When monoclinic Sn3B4O9 (P21/c) is calculated with r2SCAN shifted to the HSE06 gap, the onset of direct absorption at 1 per μm is 4.16 eV, the theoretical onset above band gap is 0.46 eV, the onset of direct absorption at 10 per μm is 4.64 eV, the direct absorption at 589 nm is 0.00 per μm and the efficiency of an ideal solar cell 0.5 μm thick by direct absorption is 0.0 %.